[r2SCAN] monoclinic AgRh15Mn16Si16 [Cm, no. 8]: maximum atomic magnetic moment μ_max = 3.80 Bohr magnetons, saturation magnetization = 1.06 T, modulus of the electron spin polarization P(EF) = 22 %, FM stabilisation energy against the most favourable competing order = 17 meV per magnetic atom
[HSE06] monoclinic TiTl2Te3O12 [C2, no. 5]: calculated energy band gap = 3.37 eV
[PBEsol] cubic perovskite BiBaO3(110) surface: surface energy σ = 0.49 J/m²
[optB88-vdW] monoclinic Pt4Rh3Ru2(100) surface [C2/m, no. 12], 21.8 Å film: work function φ = 4.98 eV
[r2SCAN] tetragonal Pt6PdMg2 [P4_2/mnm, no. 136]: Pd 4d contribution to N(EF) in states per eV per Pd atom = 0.63, Pt 5d contribution to N(EF) in states per eV per Pt atom = 0.56
[r2SCAN] tetragonal InZn2LiS4 [I-42m, no. 121]: magnitude of the Zn quadrupole coupling constant = 2.36 MHz, Zn NQR frequency ν_NQR (highest line) = 0.708 MHz, main component Vzz of the EFG tensor at In = -2.53 ×10²¹ V/m², indium electric field gradient (EFG) asymmetry parameter = 0.00, magnitude of the In quadrupole coupling constant = 47.2 MHz, In NQR frequency ν_NQR (highest line) = 7.86 MHz
[r2SCAN+rVV10] C11H11NO2 [P21]: hole effective mass along the b axis = 1.1 m_0, hole effective mass along the a axis = 4.4 m_0
[r2SCAN+rVV10] orthorhombic PS2F [Pnna, no. 52]: mass-specific isochoric heat capacity at 298 K = 0.695 kJ/(kg K)
[r2SCAN] Sr6Sn2Si [P-62m]: minimum strontium–silicon bond distance d_min = 3.32 Å, minimum strontium–tin bond distance d_min = 3.34 Å
[r2SCAN+rVV10 with HSE06 band edges] cubic ZnSe(100) on a tetragonal K2MgH4(001) substrate: valence band offset Ev(ZnSe) − Ev(K2MgH4) = 1.15 eV, conduction band offset Ec(ZnSe) − Ec(K2MgH4) = -1.11 eV
[r2SCAN] C49 TiSi2, isolated Al solute atom (remark: it replaces Si; with a chemical potential of -0.05 eV for the replaced atom): enthalpy of solution from the pure element = -0.17 eV
[GW (G₀W₀@HSE06)] orthorhombic InB3N2P2 [Pmm2, no. 25], +3% biaxial strain in the (010) plane, other dimensions held: calculated energy band gap = 0.62 eV